Calculated properties

We ran r2SCAN+rVV10 on C16H22N8O in C2 and found that its unit cell volume (94 atoms) is 854.5 Å³.
We ran MS1 on corundum-type Ti2O3 and found that its unit-cell volume (hexagonal axes, Z = 6) is 316.0 Å³.
When K3GdI6 in C2 is calculated with r2SCAN+rVV10, the conventional cell volume (Z = 2) is 927.2 Å³.
When RuGe in Pnma is calculated with PET-MAD-S 1.6 (machine-learned potential), the volume of the conventional unit cell (Z = 4) is 118.0 Å³.
When ZrW2NbC4 in C2/m, No. 12 is calculated with DFT (r2SCAN), the cell volume (16 atoms) is 179.1 Å³ and the volume per atom is 11.20 Å³.
When TaNbC2 in R-3m, No. 166 is calculated with DFT-PBE, the conventional cell volume (hexagonal axes, 12 atoms) is 135.0 Å³.
We ran BEEF-vdW on Y4Zr in I4/m, No. 87 and found that its cell volume is 299.3 Å³ and its number of formula units Z is 2.
When BaIn2Te4 in Cccm, No. 66 is calculated with DFT (r2SCAN), the conventional cell volume is 1092 Å³ and the number of atoms in the cell is 28.
We ran DFT (r2SCAN) on Rb2NaRhI2Br4 in C2/m and found that its unit cell volume (20 atoms) is 709.0 Å³.
We ran DFT (r2SCAN) on BiZr2O2 in I4/mmm, No. 139 and found that its cell volume (10 atoms) is 162.9 Å³.
When CsK2YF6 in F-43m, No. 216 is calculated with DFT (r2SCAN), the unit cell volume is 819.2 Å³ and the number of formula units Z is 4.
We ran WC on B1 BaO and found that its unit cell volume (8 atoms) is 167.9 Å³.
When ScGaAl2N4 in P4mm, No. 99 is calculated with PET-OMAD-S (machine-learned potential), the unit cell volume is 75.21 Å³ and the number of formula units Z is 1.
When NaZnP in P4/nmm is calculated with DFT-PBE, the cell volume is 114.5 Å³, the number of atoms in the cell is 6 and the volume per atom is 19.09 Å³.
When NaAg3HfS4 in P-43m, No. 215 is calculated with DFT (r2SCAN), the conventional cell volume (9 atoms) is 227.8 Å³.
We ran r2SCAN+rVV10 on Hg3SnTe2F6 in C2/m, No. 12 and found that its unit cell volume is 483.6 Å³ and its number of formula units Z is 2.
When Th3CoSi2 in Pnma, No. 62 is calculated with DFT (r2SCAN), the volume of the conventional unit cell is 563.8 Å³ and the number of atoms in the cell is 24.
We ran WC on KTlBa2Br6 in R3, No. 146 and found that its volume of the conventional unit cell (hexagonal axes, Z = 3) is 1240 Å³.
When Co8Fe4SnSi3 in Pm-3m is calculated with r2SCAN-L, the cell volume (16 atoms) is 185.5 Å³.
When GdPtCrO6 in P-31c, No. 163 is calculated with DFT (r2SCAN), the unit cell volume is 218.9 Å³ and the number of formula units Z is 2.
When Cs2LiScCl6 in Fm-3m, No. 225 is calculated with r2SCAN+rVV10, the unit cell volume (Z = 4) is 1054 Å³ and the volume per atom is 26.34 Å³.
When chalcopyrite AgAlSe2 is calculated with rev-vdW-DF2, the unit-cell volume (Z = 4) is 396.2 Å³.
We ran DFT (r2SCAN) on Hf6C in P-31m and found that its cell volume (7 atoms) is 141.2 Å³.
When ZnSiP2 in P3m1, No. 156 is calculated with DFT-PBEsol, the unit cell volume is 75.53 Å³ and the number of formula units Z is 1.